formula, symmetry, method, magnetic anisotropy energy (MAE) [meV per magnetic atom], spin magnetisation [T]
Y4TiCo5 intermetallic, "P4/mmm, tetragonal", r²SCAN with spin–orbit coupling, -0.028, 0.17